Calculated properties

Within DFT-HSE06, trigonal thallous telluride (P-3m1) (remark: without LO-TO splitting) is found to have a top zone-centre optical mode of 78 cm-1.
Within DFT-r2SCAN, orthorhombic CsGaTe2 (Ama2) (shear strain of +2.25% between the [100] and [001] directions) is found to have an electron effective mass m* of 0.76 m₀.
Within r²SCAN+D3(BJ), C6H6BFO2 (P21/c) (+1% biaxial strain in the (010) plane) (remark: doubtful) is found to have an electron effective mass m* of 3.00 m₀.
Within DFT-r2SCAN, tetragonal MgNb2Ru3 (P4/mmm) is found to have a bulk elastic modulus of 179 GPa.
Pd9AuAl2 (P4/mmm) was studied in DFT-r2SCAN, where its elastic modulus c11 equals 207 GPa, its elastic modulus c12 equals 164 GPa, its elastic modulus c13 equals 168 GPa, its elastic modulus c33 equals 210 GPa, its elastic modulus c44 equals 72.7 GPa and its elastic modulus c66 equals 75.5 GPa.
A (111) slab of WMo (thickness of about 7 Å, with substitution of the outermost W by Ru) was studied in DFT-PBEsol, where its average nearest-neighbor distance equals 2.557 Å, its height difference Δz between the highest and lowest atoms equals 5.754 Å and its substituent–host NN distance in the slab equals 2.441 Å.
Within r²SCAN+U+rVV10, CaMg3Cr8F48 (P-1) is found to have a modulus of elasticity in shear of 16 GPa and an elastic modulus of 39 GPa.
Within r²SCAN+rVV10 with HSE06 band edges, Fm-3m BaTe(100) on Pnma NdBO3(101) (remark: 4f levels left out) is found to have a band offset VBM(BaTe) − VBM(NdBO3) of 2.78 eV and a band offset CBM(BaTe) − CBM(NdBO3) of -1.60 eV.